First-principles data

| Crystal | Symmetry | Functional | Remark | Formation energy [eV/atom] |
|---|---|---|---|---|
| YHf4Ru5 | P4/mmm, #123 | LDA | doubtful: it includes the strain energy of another functional's geometry | -0.7 |
| Si4Se5SO2 | C2, #5 | r²SCAN+D3(BJ) | doubtful: it includes the strain energy of another functional's geometry | -1.1 |
| CaMg3Pd | Pnma, #62 | r²SCAN | - | -0.4 |
| Mg3HfSn4I18 | P3, #143 | HSE06 | - | -0.9 |
| ZrCu2Zn10 | Fmmm, #69 | r²SCAN | - | -0.2 |
| NaMgScTeSe2 | R3m | r²SCAN | - | -1.6 |
| K2NpSe3 | C2/m | r²SCAN+rVV10 | - | -1.6 |
| Ge7Sn9 | P3m1, #156 | PET-OMat-S (machine-learned potential) | - | 0.0 |
| Ag2InGaO4 | P-3m1 | LDA | doubtful: it includes the strain energy of another functional's geometry | -1.3 |
| GeIrO3 | Pm, #6 | r²SCAN | - | -1.3 |
| MgGa2SnP4 | I-4, #82 | r²SCAN | - | -0.4 |
| Mn2FeSi | P4/mmm | RPA@PBEsol | doubtful: it includes the strain energy of another functional's geometry | -0.2 |
| CaCu4O3 | Pc, #7 | r²SCAN | - | -1.1 |
| InGa3Sb4 | Pmm2, #25 | r²SCAN+SOC | doubtful: it includes the strain energy of another functional's geometry | -0.2 |
| Tl4SeS2 | Cmcm | r²SCAN+rVV10 | - | -0.4 |
| SnGeSb | P-3m1 | rev-vdW-DF2 | doubtful: it includes the strain energy of another functional's geometry | 0.2 |